DFT results

Crystal & Space group & Functional & Result \\
\hline
RhPt$_{2}$Cu$_{8}$ & #12 & r2SCAN & unscreened free-electron (Drude) plasma energy 4.23 eV; minimum unscreened plasma energy over polarizations 3.65 eV; −Re(ε)/Im(ε) at a wavelength of 633 nm 0.53; α$_{s}$ (opaque sample) 34 %; luminous transmittance T$_{lum}$ for a 10 nm thin film 23 %; hyperbolic bandwidth 0.00 eV \\
Ta$_{3}$Mo$_{8}$ & #12 & r2SCAN & unscreened free-electron (Drude) plasma energy 6.63 eV; minimum unscreened plasma energy over polarizations 6.38 eV; first (lowest) plasmon energy 10.98 eV; −Re(ε)/Im(ε) at a wavelength of 633 nm 0.08; α$_{s}$ (opaque sample) 35 %; luminous transmittance T$_{lum}$ for a 10 nm thin film 16 % \\